First-principles data

compound; space group; case; theory; remark; result
triclinic Fe7Sb10O18Br8; P-1; -; r²SCAN+U+rVV10; -; μ_0M_s 0.17 T
orthorhombic CaRuCu; Imma; -; r2SCAN; -; "interband contribution to ε_2 at 0.5 eV 13; interband contribution to ε_2 at 0.75 eV 21; interband contribution to ε_2 at 1 eV 24; interband contribution to ε_2 at 1.25 eV 33; interband contribution to ε_2 at 1.5 eV 30; interband contribution to ε_2 at 2 eV 21"
orthorhombic AgAu3Si; Amm2; -; r2SCAN; -; "Ag 4d partial density of states at the Fermi level per eV per Ag atom 0.035; Au 5d partial density of states at the Fermi level per eV per Au atom 0.096; Si 3p partial density of states at the Fermi level per eV per Si atom 0.39"
SrGa4O7; C2/c; -; r2SCAN; -; "hole polaron level depth (ε_pol − E_VBM) 2.15 eV; energy gain upon hole self-trapping 0.82 eV"
orthorhombic Sr2Pd4Sn3; Cmce; -; r2SCAN; -; "interband contribution to ε_2 at 3 eV 7.5; interband contribution to ε_2 at 5 eV 6.3"
monoclinic Ti4Se5S; C2/m; -; r2SCAN; -; "ω_p 2.37 eV; v_F,rms 3.28 ×10⁵ m/s; ρ_0λ product 30.7 ×10⁻¹⁶ Ω m²; ħω_p,min 1.26 eV; ω_p,max 3.34 eV; ρ × λ (best axis) 16.4 ×10⁻¹⁶ Ω m²"
Cu2Al2SeS3; C2; Se vacancy; r²SCAN with HSE06 band edges; -; "charge-state transition level (+2/0) referenced to the VBM 0.70 eV; charge-state transition level (+2/0) under the CBM 2.15 eV; charge-state transition level (0/−1) referenced to the VBM 1.99 eV; charge-state transition level (0/−1) under the CBM 0.86 eV; charge-state transition level (−1/−2) referenced to the VBM 2.66 eV; charge-state transition level (−1/−2) under the CBM 0.19 eV"
orthorhombic NbTa5Mo6; Immm; fixed NbW5Mo6 cell; HSE06; -; mean density of states in a window of roughly ±0.4 eV centred on E_F 0.577 states/eV per atom
hexagonal CaCuP; P6_3/mmc; mobile electrons; r²SCAN + SOC; The undoped crystal's own electrons and holes change the coefficient by 10 μV/K or more up to 10²⁰ per cm³ at 300 K, up to 10²¹ at 600 K and up to 10²¹ at 900 K, and the second set's often at heavier doping and lower temperature too. Those values, of which some even have their sign reversed, hang on the overlap, and on giving electrons and holes the same relaxation time. r2SCAN can close a real gap. HSE06 gives these bands a gap of 0.40 eV; "(PF/τ)_max (300 K) 23 ×10¹⁰ W/(m K² s); (PF/τ)_max (600 K) 55 ×10¹⁰ W/(m K² s); (PF/τ)_max (900 K) 71 ×10¹⁰ W/(m K² s)"
orthorhombic Mg3MoN4; Pmn2_1; hole-type charge carriers; HSE06 + SOC; -; "Seebeck coefficient at 900 K and a carrier concentration of 1e+18 cm⁻³ 847 uV/K; Seebeck coefficient at 900 K and a carrier concentration of 1e+19 cm⁻³ 648 uV/K; Seebeck coefficient at 900 K and a carrier concentration of 1e+20 cm⁻³ 450 uV/K; Seebeck coefficient at 900 K and a carrier concentration of 1e+21 cm⁻³ 256 uV/K"
rhombohedral rubidium chloride; R3m; -; LDA; -; m_h* (harmonic average over directions) 1.734 m_0
orthorhombic Ca5ScIn6; Immm; -; r2SCAN; -; "Ca 3d partial density of states at the Fermi level per eV per Ca atom 0.30; Sc 3d partial density of states at the Fermi level per eV per Sc atom 0.94; In 5s partial density of states at the Fermi level per eV per In atom 0.045; In 5p partial density of states at the Fermi level per eV per In atom 0.40"